Computed values

DFT-r2SCAN predicts that D0a Ni$_3$Nb (-1% uniaxial strain along [010]) has a lowest optical-branch frequency at the BZ center (negative for an imaginary mode) of 140.9 cm⁻¹.
DFT-PBEsol predicts that CuSbF6 (space group R-3) has a lowest optical-branch frequency at the BZ center (negative for an imaginary mode) of 20.78 cm⁻¹.
DFT-PBEsol predicts that YNi2Si2 (space group I4/mmm) (+1% biaxial strain in the (110) plane) has a lowest optical-branch frequency at the BZ center (negative for an imaginary mode) of 135.2 cm⁻¹.
DFT-PBEsol predicts that Sn$_4$NiPd$_2$ (space group R-3m, No. 166) has a lowest optical-branch frequency at the BZ center (negative for an imaginary mode) of 68.08 cm⁻¹.
DFT (LDA) gives PbCa$_2$O$_3$ (space group P-3m1, No. 164) a lowest optical-branch frequency at the BZ center (negative for an imaginary mode) of 67.74 cm⁻¹.
SevenNet-0 (machine-learned potential) gives GaZnCuBa (space group R3m, No. 160) a lowest optical-branch frequency at the BZ center (negative for an imaginary mode) of 56.60 cm⁻¹.
PET-MAD-S 1.6 (machine-learned potential) predicts that TaTlSr$_2$O$_6$ (space group Fm-3m, No. 225) has a lowest optical-branch frequency at the BZ center (negative for an imaginary mode) of -194.6 cm⁻¹.
DFT (LDA) gives fluorite-type cobalt disilicide (+2.25% shear strain between [110] and [001]) a lowest optical-branch frequency at the BZ center (negative for an imaginary mode) of 339.4 cm⁻¹.
rVV10 predicts that Hf$_3$S$_4$Te$_2$ (space group C2/m, No. 12) (-2% biaxial strain in the (100) plane) has a lowest optical-branch frequency at the BZ center (negative for an imaginary mode) of 48.66 cm⁻¹.
DFT-r2SCAN predicts that GaCoZnSc (space group F-43m, No. 216) has a lowest optical-branch frequency at the BZ center (negative for an imaginary mode) of 102.4 cm⁻¹, a λ$_{ep}$ of 0.750 and an electron mean free path at 300 K of 2.245 nm.
DFT-r2SCAN predicts that WTa$_2$SiC$_4$ (space group P3m1, No. 156) (-0.8% biaxial strain in the (0001) plane) has a lowest optical-branch frequency at the BZ center (negative for an imaginary mode) of 58.66 cm⁻¹.
HSE06+D3(BJ) gives InAsS$_3$ (space group C2/m, No. 12) (on the lattice of InSbS3) a lowest optical-branch frequency at the BZ center (negative for an imaginary mode) of -164.4 cm⁻¹.
DFT-r2SCAN predicts that BiNi$_6$V (space group P4/mmm, No. 123) (-1% biaxial strain in the (001) plane) has a lowest optical-branch frequency at the BZ center (negative for an imaginary mode) of 36.25 cm⁻¹.
DFT-r2SCAN gives Al$_3$Ga$_2$Sb$_5$ (space group R3m, No. 160) a lowest optical-branch frequency at the BZ center (negative for an imaginary mode) of 36.98 cm⁻¹, a directionally averaged lattice thermal conductivity κ$_L$ at 300 K of 34.98 W/(m K), a basal-plane (⊥ c) lattice thermal conductivity at T = 300 K of 38.89 W/(m K), a c-axis lattice thermal conductivity at 300 K of 27.17 W/(m K) and an isotopically pure lattice thermal conductivity κ$_{pure}$ at 300 K, averaged over x, y and z of 35.76 W/(m K).
SevenNet-l3i5 (machine-learned potential) gives BiY$_2$O$_2$ (space group I4/mmm, No. 139) (+1.2% biaxial strain in the (100) plane) a lowest optical-branch frequency at the BZ center (negative for an imaginary mode) of 55.00 cm⁻¹.
DFT-r2SCAN gives beta-V2N (space group P-31m) a lowest optical-branch frequency at the BZ center (negative for an imaginary mode) of 202.2 cm⁻¹.